First-principles data

BLYP run on monoclinic ordered Sn₀.₂₅Ge₀.₇₅S₀.₂₅Se₀.₇₅ (No. 8) (remark: doubtful: it includes the strain energy of another functional's geometry) finished: ΔEf = -0.18 eV per atom
DFT (r2SCAN) run on orthorhombic CaZn₂ (No. 74) finished: CIELAB lightness L* = 86, CIELAB a* = 0.00, CIELAB b* (+ yellow, − blue) = 3, chroma (C*ab) = 3
DFT (r2SCAN) run on NiSbP (P213) finished: average volume per atom = 16.8 A^3/atom
HSE06 + spin-orbit coupling run on orthorhombic Sr₂ZnHfS₅ (No. 36), electron transport finished: S at carrier concentration 1e+18 cm⁻³ and T = 900 K = -606 μV/K, S at carrier concentration 1e+19 cm⁻³ and T = 900 K = -408 μV/K, S at carrier concentration 1e+20 cm⁻³ and T = 900 K = -213 μV/K, S at carrier concentration 1e+21 cm⁻³ and T = 900 K = -51 μV/K
r2SCAN+rVV10 run on monoclinic ordered WTe₁.₅Se₀.₅ (No. 8) (remark: doubtful) finished: hole effective mass mh* harmonically averaged over directions = 1.167 m0
DFT (r2SCAN) run on HfTiO4 (I41/a) finished: density-of-states mass of conduction electrons = 9.3 m0, conduction band effective density of states Nc at 300 K = 7.1e+20 per cm³, CB1–CB2 separation = 0.00 eV, hole effective mass mh* = 2.3 m0, hole DOS mass mdh = 3.4 m0, Nv at 300 K = 1.6e+20 per cm³
HSE06, corrected for spin-orbit coupling run on Zn2MoO4(TeO3) (P21) finished: ΔEf = -1.56 eV per atom
hybrid DFT (HSE06) run on GaAs₀.₈₉₃P₀.₁₀₇ (No. 186), random-alloy phase finished: theoretical band gap = 1.49 eV
DFT (r2SCAN) run on hexagonal Nb₂Fe₃Pt (No. 194) finished: net magnetization = 0.00 Bohr magnetons per atom
r2SCAN+rVV10 run on monoclinic Ba₂CuBr₆ (No. 14) finished: density-of-states mass of conduction electrons = 12 m0, conduction band effective density of states Nc at 300 K = 9.8e+20 per cm³, separation between the lowest conduction band and the next one of the same spin = 0.00 eV, opposite-spin CB edge relative to the overall CB minimum = 3.64 eV, hole effective mass mh* = 4.0 m0, hole DOS mass mdh = 5.2 m0
r2SCAN+rVV10 run on trigonal Nb₄C₃S₂ (No. 164) finished: density = 6.36 g/cm3, E_compound − E_competing phases = 30 meV per atom, energy of cohesion = 7.13 eV per atom, density of states at the Fermi level = 0.19 per eV per atom
r2SCAN+rVV10 run on C18H14N8 (P21/c) finished: ⟨V_Bader⟩(C) = 9.2 Å3, ⟨V_Bader⟩(H) = 4.6 Å3, ⟨V_Bader⟩(N) = 18.9 Å3